Calculated properties

crystal, symmetry, theory, remark, result
cubic TlP, F-43m, r2SCAN, "without scattering by electrons; metallic, and in good metals electrons carry most of the heat; the lattice part leaves out scattering by electrons, so may be too high", "r2SCAN-BTE κl ∥ a at 300 K 21.59 W/(m K); phonon thermal conductivity along b at 300 K from r²SCAN Boltzmann transport calculations 21.59 W/(m K); lattice contribution to the c-axis thermal conductivity at 300 K from Boltzmann transport theory at the r2SCAN level 21.59 W/(m K); isotope-pure κph at T = 300 K, averaged over directions (BTE, r2SCAN) 21.78 W/(m K); maximum directional lattice thermal conductivity at 300 K from the Boltzmann transport equation with r2SCAN 21.59 W/(m K)"
wolframite InTaO4, P2/c, r2SCAN, -, "r2SCAN-BTE κl ∥ a at 300 K 12.72 W/(m K); phonon thermal conductivity along b at 300 K from r²SCAN Boltzmann transport calculations 9.54 W/(m K); lattice contribution to the c-axis thermal conductivity at 300 K from Boltzmann transport theory at the r2SCAN level 16.02 W/(m K); phonon MFP at 50% of cumulative κL at 300 K from the Boltzmann transport equation with r2SCAN 48.8 nm; isotope-pure κph at T = 300 K, averaged over directions (BTE, r2SCAN) 12.77 W/(m K); r2SCAN BTE 4ph share of heat-carrying phonon scattering at T = 300 K 3.6 %"
cubic Ta2Ca2O7, Fd-3m, r2SCAN, -, "r2SCAN-BTE κl ∥ a at 300 K 3.29 W/(m K); phonon thermal conductivity along b at 300 K from r²SCAN Boltzmann transport calculations 3.29 W/(m K); lattice contribution to the c-axis thermal conductivity at 300 K from Boltzmann transport theory at the r2SCAN level 3.29 W/(m K); phonon MFP at 50% of cumulative κL at 300 K from the Boltzmann transport equation with r2SCAN 12.4 nm; isotope-pure κph at T = 300 K, averaged over directions (BTE, r2SCAN) 3.29 W/(m K); r2SCAN BTE 4ph share of heat-carrying phonon scattering at T = 300 K 20.0 %"
trigonal HfCdN2, P3m1, r2SCAN, -, "r2SCAN-BTE κl ∥ a at 300 K 8.39 W/(m K); phonon thermal conductivity along b at 300 K from r²SCAN Boltzmann transport calculations 8.39 W/(m K); lattice contribution to the c-axis thermal conductivity at 300 K from Boltzmann transport theory at the r2SCAN level 5.70 W/(m K); phonon MFP at 50% of cumulative κL at 300 K from the Boltzmann transport equation with r2SCAN 24.5 nm; isotope-pure κph at T = 300 K, averaged over directions (BTE, r2SCAN) 7.56 W/(m K); r2SCAN BTE 4ph share of heat-carrying phonon scattering at T = 300 K 9.1 %"